DFT results

We ran SevenNet-l3i5 (machine-learned potential) on CoInSn (space group P4/mbm) and found that its volume of the conventional unit cell (12 atoms) is 223.4 Å³ and its volume per atom is 18.61 Å³.
When Co<sub>2</sub>Ni<sub>2</sub>Cu (space group P-3m1) is calculated with r2SCAN meta-GGA, the volume of the conventional unit cell (Z = 1) is 53.80 Å³.
We ran r2SCAN meta-GGA on LaPrSc2Pt4Zn2 (space group C222) and found that its volume of the conventional unit cell (Z = 2) is 414.8 Å³ and its volume per atom is 20.74 Å³.
We ran r2SCAN meta-GGA on Ca2MgPt4Ge3 (space group P-4m2) and found that its volume of the conventional unit cell (Z = 1) is 189.1 Å³.
We ran PET-OMat-S (machine-learned potential) on CaPdGa (space group P21/c) and found that its volume of the conventional unit cell is 255.1 Å³ and its number of formula units Z is 4.
When TbMn<sub>4</sub>Au (space group F-43m) is calculated with DFT (PBEsol) (remark: not the ground state), the volume of the conventional unit cell is 337.9 Å³ and the number of formula units Z is 4.
When MnWF6 (space group R-3) is calculated with HSE06 hybrid DFT, the volume of the conventional unit cell (hexagonal axes, 24 atoms) is 383.3 Å³.
When Zn<sub>2</sub>SSe (space group P3m1) is calculated with PET-MAD-S 1.6+D3(BJ) (machine-learned potential), the volume of the conventional unit cell is 83.31 Å³ and the number of formula units Z is 1.
When Ag<sub>3</sub>Cu<sub>2</sub>NiIn<sub>2</sub> (space group Amm2) is calculated with DFT (PBEsol), the volume of the conventional unit cell (Z = 2) is 248.7 Å³ and the volume per atom is 15.54 Å³.
We ran r2SCAN meta-GGA on Tl3La2Br15 (space group R32) and found that its volume of the conventional unit cell (hexagonal axes) is 3852 Å³ and its number of formula units Z is 3.
We ran HSE06 hybrid DFT on SrSeO<sub>3</sub> (space group P2<sub>1</sub>/m) and found that its volume of the conventional unit cell (10 atoms) is 155.6 Å³.
We ran MACE-MPA-0 (machine-learned potential) on cubic double perovskite MgSr2TeO6 (space group Fm-3m) and found that its volume of the conventional unit cell is 515.4 Å³ and its number of atoms in the cell is 40.
When TaW<sub>2</sub>Mo<sub>5</sub> (space group I4/mmm) is calculated with TPSS, the volume of the conventional unit cell is 254.1 Å³ and the number of formula units Z is 2.
We ran DFT (PBE) on W<sub>6</sub>Co<sub>6</sub>B (space group Fd-3m) and found that its volume of the conventional unit cell is 1302 Å³, its number of atoms in the cell is 104 and its volume per atom is 12.52 Å³.
When Al<sub>2</sub>AsBi (space group C222) is calculated with DFT (PBEsol), the volume of the conventional unit cell is 646.9 Å³ and the number of formula units Z is 6.
We ran MACE-MPA-0 (machine-learned potential) on CoPt<sub>3</sub>Cu<sub>4</sub> (space group C2) and found that its volume of the conventional unit cell (16 atoms) is 213.7 Å³.
When Ca<sub>2</sub>SeS<sub>2</sub> (space group C2/m) is calculated with DFT (PBEsol), the volume of the conventional unit cell is 230.9 Å³ and the number of formula units Z is 2.
When CrSiAsO (space group P4/nmm) is calculated with r2SCAN meta-GGA, the volume of the conventional unit cell (Z = 2) is 143.0 Å³.
We ran rVV10 on HfCo2Ag (space group P4/mmm) and found that its volume of the conventional unit cell is 58.67 Å³ and its number of formula units Z is 1.
We ran r2SCAN meta-GGA on MgVO<sub>2</sub> (space group C2/m) and found that its volume of the conventional unit cell is 76.49 Å³ and its number of formula units Z is 2.
When CdSb2S4 (space group R-3m) is calculated with PET-MAD-S 1.6+D3(BJ) (machine-learned potential), the volume of the conventional unit cell (hexagonal axes) is 479.4 Å³ and the number of atoms in the cell is 21.
We ran r2SCAN meta-GGA on Nd<sub>2</sub>CdGe<sub>2</sub> (space group P4/mbm) and found that its volume of the conventional unit cell is 243.8 Å³ and its number of formula units Z is 2.
We ran r²SCAN+D3(BJ) on GaSe (space group I4/mmm) and found that its volume of the conventional unit cell is 160.5 Å³ and its number of atoms in the cell is 8.
When K<sub>2</sub>TaCl<sub>6</sub> (space group I4/mmm) is calculated with r2SCAN meta-GGA, the volume of the conventional unit cell is 493.4 Å³ and the number of formula units Z is 2.